| formula | symmetry | theory | result |
|---|---|---|---|
| FeCoPt2Ni4 intermetallic | P-4m2 | PBEsol | unit cell volume (16 atoms) 188.6 Å³ |
| CrNi2Ir intermetallic | P4_2/mmc | r2SCAN | unit cell volume (Z = 2) 96.08 Å³ |
| Ge4C | R3m | HSE06 | unit cell volume (hexagonal axes, Z = 6) 551.0 Å³ |
| Ir4NiAu intermetallic | P4/mmm | PBEsol | unit cell volume 83.97 Å³; number of atoms in the cell 6 |